Computed values

formula  symmetry  theory  result
Ag2CuPS4  C2  MACE-MPA-0 (machine-learned potential)  cell volume (Z = 2) 327.2 Å³
RbAg$_2$SbS$_4$  P3$_2$21  r²SCANh  cell volume 645.4 Å³; number of formula units Z 3; volume per atom 26.89 Å³
CaY$_3$C$_6$  R3c  DFT (r2SCAN)  cell volume (hexagonal axes, Z = 6) 861.0 Å³; volume per atom 14.35 Å³
Ru$_3$PtNi$_2$  P3m1  vdW-DF  cell volume 83.53 Å³; number of formula units Z 1
B2 YZn  Pm-3m  WC  cell volume 43.51 Å³; number of formula units Z 1
ordered Ga$_{0.75}$Al$_{0.25}$P$_{0.5}$Sb$_{0.5}$  P3m1  MACE-MPA-0 (machine-learned potential)  cell volume (8 atoms) 203.7 Å³
Mg2PdH4  I4/mmm  DFT (PBEsol)  cell volume (14 atoms) 124.6 Å³; volume per atom 8.903 Å³
CeTi$_2$Sn$_2$Sb  P4mm  DFT (PBE)  cell volume 154.3 Å³; number of atoms in the cell 6
Sr$_4$As$_2$S  I$\bar{4}$2d  hybrid DFT (HSE06)  cell volume 821.0 Å³; number of formula units Z 4
InTeS  P2$_1$/c  DFT (PBEsol)  cell volume 323.5 Å³; number of formula units Z 4
BaMgO$_2$  P4/nmm  hybrid DFT (HSE06)  cell volume 120.1 Å³; number of formula units Z 2; volume per atom 15.02 Å³
Lu$_2$FeGa$_8$  P4/mmm  DFT (r2SCAN)  cell volume 189.2 Å³; number of atoms in the cell 11; volume per atom 17.20 Å³